CrVO4-type indium vanadate was studied in HSE06 hybrid DFT, where its computed band gap equals 4.70 eV.
LuGa2Al2 [I4/mmm, tetragonal] (biaxial ε∥ = +1%, (001) plane) was studied in HSE06 hybrid DFT, where its computed band gap equals 0.00 eV.